Computed values

AlSiCN (space group Pmn2₁), temperature: 300 by r2SCAN+rVV10 -> lattice thermal conductivity along the most conductive direction at room temperature (BTE, r2SCAN) 303.07 W/m-K, directionally averaged lattice thermal conductivity κl at room temperature for a monoisotopic composition (Peierls–Boltzmann equation, r2SCAN) 269.38 W/m-K, Γ_4ph/Γ_total of heat-carrying phonons at room temperature (r2SCAN, BTE) 1.6 %, cutoff MFP giving half of the total lattice thermal conductivity at room temperature by the BTE with the r2SCAN meta-GGA 455.3 nm, κL along a at room temperature (BTE, r2SCAN) 303.07 W/m-K, BTE-calculated b-direction phonon thermal conductivity κph at room temperature in r2SCAN 243.50 W/m-K